Simulation summary

Q: What does r2SCAN give for monoclinic LiBi$_2$PtO$_6$ [P2$_1$/c]?
A: The Pt magnetic moment is 0.11 μB.

Q: What does PET-MAD-S 1.6 (machine-learned potential) give for monoclinic In$_5$PAs$_2$Sb$_2$ [C2/m] (+6.75% [001]/[010] shear strain)?
A: The E$_{strain}$ is 11.11 meV/atom and the shear stress τ is 1.996 GPa.

Q: What does r2SCAN+rVV10 give for La3AuN [Cmcm, #63]?
A: The unscreened Drude plasma energy is 3.40 eV, the minimum unscreened plasma energy over polarizations is 2.66 eV, the ħω of the lowest plasmon is 11.62 eV, the −Re(ε)/Im(ε) at a wavelength of 633 nm is 0.27, the solar absorptance of an opaque sample is 44 % and the luminous transmittance of a 10 nm thick film is 40 %.

Task: estimate the r2SCAN with HSE06 band edges result for interstitial O in HfGeO4 [I41/a].
Answer: trap level E$_t$ − E$_v$ (2+/+) 0.66 eV, trap depth E$_c$ − E$_t$ (2+/+) 5.56 eV, trap level E$_t$ − E$_v$ (+/0) 1.05 eV, trap depth E$_c$ − E$_t$ (+/0) 5.16 eV, trap level E$_t$ − E$_v$ (0/2-) 2.88 eV and trap depth E$_c$ − E$_t$ (0/2-) 3.34 eV